Simulation summary

Crystal; Symmetry; Case; Theory; Result
NaVSO4F2; #14; -; harmonic phonons (r2SCAN+U, with PBEsol+U's Born charges); "ω_upper/ω_lower of the lowest-lying phonon gap (r2SCAN+U, 1 if none) 1.03; zero-point vibrational energy (ZPVE) calculated with r2SCAN+U 78.2 meV per atom; phonon entropy at 298 K calculated with r²SCAN+U 186.3 J/(mol K); phonon heat capacity at 298 K in the harmonic approximation (r2SCAN+U) 160.2 J/(mol K)"
Y4Rh12Si; Im-3m; -; r²SCAN; "ΔE_hull 34 meV per atom; cohesive energy of the solid 5.75 eV/atom; total density of states (TDOS) at E_F 1.00 per eV per atom; Sommerfeld parameter γ from the bare DOS at E_F 40.3 mJ/(mol K²); calculated density 9.73 g/cm³"
V2ScGdGe2; #107; double counting: fixed, bands: r2scan, kelvin: 600; r2SCAN+DMFT at 600 K with a fixed double counting; "magnetic-ion contribution to the states at the poorer edge of the DMFT gap (0 if there is no gap or a wide band sets it) 0.00 %; electronic heat capacity coefficient by DMFT 21.0 mJ/(mol K²)"
Sn4InMg; #12; -; r²SCAN; "ΔE_hull 134 meV per atom; cohesive energy of the solid 2.79 eV/atom; total density of states (TDOS) at E_F 0.46 per eV per atom; Sommerfeld parameter γ from the bare DOS at E_F 6.54 mJ/(mol K²); calculated density 6.41 g/cm³; SOC-corrected formation energy 0.069 eV/atom"